Simulation summary

According to r2SCAN meta-GGA, Rh2CuZn8 (space group Immm) has a V_zz at the Rh nucleus of -3.93 ×10²¹ V/m², a (V_xx − V_yy)/V_zz at the Rh site of 0.86, a V_zz at the Cu nucleus of -3.51 ×10²¹ V/m², a (V_xx − V_yy)/V_zz at the Cu site of 0.48, an absolute value of the nuclear quadrupole coupling constant of copper of 18.7 MHz and a highest Cu NQR frequency of 9.69 MHz.
According to r2SCAN+U, MgV3(SO4)6 (space group P1) has a V_zz at the Mg nucleus of -0.38 ×10²¹ V/m², a (V_xx − V_yy)/V_zz at the Mg site of 0.92, an absolute value of the nuclear quadrupole coupling constant of magnesium of 1.85 MHz and a highest Mg NQR frequency of 0.495 MHz.
At the r2SCAN+rVV10 level, hexagonal LaAg3(CN)6·3H2O (space group P6_3/mcm) shows a V_zz at the Ag nucleus of -32.3 ×10²¹ V/m², a (V_xx − V_yy)/V_zz at the Ag site of 0.01, a V_zz at the La nucleus of 2.11 ×10²¹ V/m², a (V_xx − V_yy)/V_zz at the La site of 0.00, an absolute value of the nuclear quadrupole coupling constant of lanthanum of 10.5 MHz and a highest La NQR frequency of 2.26 MHz.
According to r2SCAN+rVV10, KYSnBr6 (space group P-31c) has a V_zz at the K nucleus of 0.163 ×10²¹ V/m², a (V_xx − V_yy)/V_zz at the K site of 0.00, an absolute value of the nuclear quadrupole coupling constant of potassium of 0.238 MHz, a highest K NQR frequency of 0.119 MHz, a V_zz at the Y nucleus of 0.076 ×10²¹ V/m² and a (V_xx − V_yy)/V_zz at the Y site of 0.00.
At the r2SCAN meta-GGA level, monoclinic CaPt3Al6 (space group P2_1/m) shows a V_zz at the Ca nucleus of -1.20 ×10²¹ V/m², a (V_xx − V_yy)/V_zz at the Ca site of 0.84, an absolute value of the nuclear quadrupole coupling constant of calcium of 1.18 MHz and a highest Ca NQR frequency of 0.235 MHz.
At the r2SCAN meta-GGA level, monoclinic Pd2Au8Sn (space group C2/m) shows a V_zz at the Pd nucleus of -0.89 ×10²¹ V/m², a (V_xx − V_yy)/V_zz at the Pd site of 0.89, an absolute value of the nuclear quadrupole coupling constant of palladium of 14.2 MHz, a highest Pd NQR frequency of 3.82 MHz, a V_zz at the Sn nucleus of -1.58 ×10²¹ V/m² and a (V_xx − V_yy)/V_zz at the Sn site of 0.74.
At the r2SCAN meta-GGA level, cubic SrYAl4 (space group F-43m) shows a V_zz at the Sr nucleus of 0.00 ×10²¹ V/m², a V_zz at the Y nucleus of 0.00 ×10²¹ V/m², a V_zz at the Al nucleus of 1.03 ×10²¹ V/m², a (V_xx − V_yy)/V_zz at the Al site of 0.00, an absolute value of the nuclear quadrupole coupling constant of aluminum of 3.65 MHz and a highest Al NQR frequency of 1.09 MHz.
At the r2SCAN meta-GGA level, orthorhombic Pd2RhS4 (space group Imma) shows a V_zz at the Rh nucleus of -4.33 ×10²¹ V/m² and a (V_xx − V_yy)/V_zz at the Rh site of 0.18.
According to r2SCAN meta-GGA, tetragonal Zr4NbRh3 (space group P4/mmm) has a V_zz at the Nb nucleus of 10.3 ×10²¹ V/m², a (V_xx − V_yy)/V_zz at the Nb site of 0.00, an absolute value of the nuclear quadrupole coupling constant of niobium of 79.3 MHz and a highest Nb NQR frequency of 13.2 MHz.
At the r2SCAN meta-GGA level, Ag2Ga3Al3 (space group C2/m) shows a V_zz at the Ag nucleus of -3.77 ×10²¹ V/m² and a (V_xx − V_yy)/V_zz at the Ag site of 0.54.
At the r2SCAN+U level, triclinic NaFe2(HPO4)(PO4) (space group P-1) shows a V_zz at the Na nucleus of -0.51 ×10²¹ V/m², a (V_xx − V_yy)/V_zz at the Na site of 0.28, an absolute value of the nuclear quadrupole coupling constant of sodium of 1.28 MHz, a highest Na NQR frequency of 0.650 MHz, a V_zz at the H nucleus of 2.54 ×10²¹ V/m² and a (V_xx − V_yy)/V_zz at the H site of 0.14.
According to r2SCAN+rVV10, trigonal Cs2BaTa6O3Br15 (space group P-31c) has a V_zz at the O nucleus of 2.12 ×10²¹ V/m², a (V_xx − V_yy)/V_zz at the O site of 0.14, an absolute value of the nuclear quadrupole coupling constant of oxygen of 1.31 MHz and a highest O NQR frequency of 0.393 MHz.